Computed values

Formula, Space group, Theory, Valence-band split-off energy [eV], Valence-band spin splitting [meV], Conduction-band spin splitting Δ_c [meV]
NbFeOsAl, F-43m, r2SCAN with spin–orbit coupling, 0.006, 3, 0.00